First-principles data

rubidium gallium fluoride (RbGa₃F₈) (space group P2/m, no. 10) by r2SCAN+rVV10 -> total magnetic moment per formula unit 0.00 μB
CuFeCl6 (space group P2/c) by r2SCAN+rVV10 -> net magnetic moment 7.00 μB per formula unit
LiPt (space group Pm-3m) by r2SCAN -> net magnetic moment 0.00 μB/formula unit
intermetallic Ta₂₀Ir₃Ga₇ (space group Pm, no. 6) by r2SCAN -> total magnetic moment per formula unit 0.00 μ_B
hafnium rhodium boride (HfRh₃B) (space group Pm-3m, no. 221) by r2SCAN -> total magnetic moment per formula unit 0.00 μB
niobium chromium nitride (NbCrN₂) (space group P4/mmm, no. 123) by HSE06 (remark: another spin order may be lower) -> magnetic moment per formula unit 2.34 μB
tantalum nickel platinum telluride (TaNi₄PtTe₂) (space group I4/mmm, no. 139) by r2SCAN -> net magnetic moment 0.00 μB/formula unit
hafnium titanium arsenide (HfTi₃As₂) (space group Pmn2₁, no. 31) by r2SCAN (remark: the magnetic order is undecided) -> total spin moment 0.00 μB/formula unit
intermetallic LaMg₂Bi₂ (space group P-3m1, no. 164) by r2SCAN+rVV10 -> total spin moment 0.00 μB/formula unit
CsCl-type cobalt monosilicide by HSE06 -> total spin moment 0.93 μB per formula unit
titanium rhodium arsenide (TiRh₅As) (space group P4/mmm, no. 123) by r2SCAN -> total magnetic moment per formula unit 0.00 μB
intermetallic Y₁₂Fe₆Bi (space group Im-3, no. 204) by r2SCAN -> magnetic moment 8.80 μB per formula unit
Fe4CoNi (space group P-3m1) by r2SCAN -> net moment 13.97 μB/formula unit
Ca₈As₅S (space group I-4, no. 82) by r2SCAN+rVV10 -> magnetic moment per formula unit 0.00 μB
tantalum germanide (Ta₂Ge) (space group I4/mcm, no. 140) by r2SCAN -> net magnetic moment 0.00 μB per formula unit
intermetallic Ra₂Al (space group C2/m, no. 12) by optB86b-vdW -> magnetic moment 0.00 μB/formula unit
intermetallic Fe₂PtNi (space group C2/m, no. 12) by PBE (remark: another spin order may be lower) -> net moment per formula unit 6.50 μB
intermetallic CaMg₂Rh (space group Pnma, no. 62) by r2SCAN -> net moment 0.00 μB/formula unit
sodium lithium oxide (Na₅LiO₃) (space group P2/c, no. 13) by PBE -> total spin moment 0.00 μB/formula unit
barium manganese oxide (Ba₄MnO₅) (space group Cmc2₁, no. 36) by r2SCAN+U -> total spin moment 0.00 μB/formula unit
intermetallic Ba₂In (space group Pnma, no. 62) by r2SCAN+rVV10 (remark: the magnetic order is undecided) -> net moment per formula unit 0.32 μB
Sr2NiIrO6 (space group C2/m) by r2SCAN+U -> magnetic moment per formula unit 0.00 μB
intermetallic MnPdPt₃Zn₃ (space group Pmmm, no. 47) by r2SCAN (remark: another spin order may be lower) -> total magnetic moment 4.62 μB per formula unit
iridium cobalt nickel germanide (Ir₂Co₅NiGe₄) (space group Fmm2, no. 42) by LDA (remark: another spin order may be lower) -> net magnetic moment 4.66 μB per formula unit